Calculated properties

Crystal; Space group; System; Theory; Remark; Result
Ti3GeO8; C222; Ti-site Sm, site 4k at 0.25 0.25 0.75; r2SCAN with HSE06 band edges; -; FWHM at room temperature of the luminescence from electron capture by a centre of charge 0 0.73 eV
ordered Ga0.125Al0.875N; Cm; missing N atom, site 4b at 0.15 0.25 0.17; r2SCAN with HSE06 band edges; -; emission linewidth at room temperature for hole capture by the 0 charge state 0.59 eV
Sr3(BO3)P; P6_3/mmc; Sr-site Li, site 4f at 1/3 2/3 0.6; r2SCAN with HSE06 band edges; further charges may be stable; FWHM at room temperature of the luminescence from electron capture by a centre of charge 0 0.41 eV
CaAl2O4-II; -; Ca-site Li, site 4e at 0.47 0.24 0.15; r2SCAN with HSE06 band edges; -; FWHM at room temperature of the luminescence from electron capture by a centre of charge 0 0.83 eV
thoreaulite (SnTa2O6); -; O-site F, site 8f at 0.07 0.08 0.59; r2SCAN with HSE06 band edges; further charges may be stable; emission linewidth at room temperature for hole capture by the 0 charge state 0.58 eV
R-Nb2O5; -; O-site F, site 4i at 0.15 0 0.51; DD-RSH-CAM; further charges may be stable; emission linewidth at room temperature for hole capture by the 0 charge state 0.72 eV
SrNb2O6; P2_1/c; antisite Nb on the Sr sublattice; r2SCAN with HSE06 band edges; further charges may be stable; emission linewidth at room temperature for hole capture by the +2 charge state 0.64 eV
CuPN2; I-42d; Cu vacancy; r2SCAN with HSE06 band edges; further charges may be stable; FWHM at room temperature of the luminescence from electron capture by a centre of charge 0 0.38 eV
BeGeAs2; I-42d; Be vacancy; r2SCAN with HSE06 band edges; further charges may be stable; FWHM at room temperature of the luminescence from electron capture by a centre of charge -1 0.25 eV
clinobarylite (BaBe2Si2O7); -; Be-site Ni; r2SCAN with HSE06 band edges; -; emission linewidth at room temperature for hole capture by the -1 charge state 0.84 eV
Dy2O3; Ia-3; Si on O's site; HSE06 hybrid DFT; -; emission linewidth at room temperature for hole capture by the +3 charge state 0.59 eV
AlTaO4; C2/m; N on O's site, site 4i at 0.36 0 0.3; r2SCAN with HSE06 band edges; further charges may be stable; FWHM at room temperature of the luminescence from electron capture by a centre of charge 0 0.71 eV
Al4B6O15; R3; Ni on Al's site, site 3a at 0 0 0; r2SCAN with HSE06 band edges; -; FWHM at room temperature of the luminescence from electron capture by a centre of charge 0 0.84 eV
ordered Mg0.25Cd0.75Se; P-43m; Mg-site Ni; r2SCAN+rVV10 with HSE06 band edges; -; FWHM at room temperature of the luminescence from electron capture by a centre of charge +1 0.29 eV
Ba13Sn8Si6As22; I-42m; Sn-site In; r2SCAN+rVV10 with HSE06 band edges; further charges may be stable; FWHM at room temperature of the luminescence from electron capture by a centre of charge 0 0.27 eV
Bi4Ti3O12; Pc; Bi-site Pb, site 2a at 0.45 0.25 0.74; r2SCAN with HSE06 band edges; -; FWHM at room temperature of the luminescence from electron capture by a centre of charge 0 0.58 eV
Mg3WN4; Pmn21; W on Mg's site, site 4b at 0.25 0.33 0.5; r2SCAN with HSE06 band edges; -; FWHM at room temperature of the luminescence from electron capture by a centre of charge +2 0.53 eV
ordered In1.75Ga0.25O3; C2/c; In-site Mg, site 4a at 0 0 0; r2SCAN with HSE06 band edges; further charges may be stable; FWHM at room temperature of the luminescence from electron capture by a centre of charge 0 0.53 eV
beta-KBiS2; -; missing S atom; r2SCAN+rVV10 with HSE06 band edges; further charges may be stable; emission linewidth at room temperature for hole capture by the 0 charge state 0.40 eV
rhombohedral BS; -; S-site Cl; r2SCAN+rVV10 with HSE06 band edges; -; emission linewidth at room temperature for hole capture by the 0 charge state 0.37 eV
Zn2Ge2AsP3; C2; Ge on Zn's site; r2SCAN with HSE06 band edges; -; emission linewidth at room temperature for hole capture by the +1 charge state 0.29 eV
ZrO2; P4_2/nmc; Mo interstitial; r2SCAN with HSE06 band edges; further charges may be stable; FWHM at room temperature of the luminescence from electron capture by a centre of charge +3 0.56 eV
Ba3Te2O9; P63/mmc; interstitial H; r2SCAN with HSE06 band edges; -; emission linewidth at room temperature for hole capture by the -1 charge state 0.63 eV
Mg2Si2AsP3; C2; Si-site Nb; r2SCAN with HSE06 band edges; -; FWHM at room temperature of the luminescence from electron capture by a centre of charge +1 0.21 eV